First-principles data

formula  symmetry  system  method  result
BiSeCl  P63mc  in the BiTeCl lattice  HSE06@PBE  theoretical smallest direct gap 1.892 eV
Sr2BiAlSe5  Cmc21  calculated at 300 K  r²SCAN+rVV10  median MFP of heat-carrying phonons 15 nm; median group speed of heat-conducting phonon modes 1.6 km/s; median τ of heat-carrying phonons 9.2 ps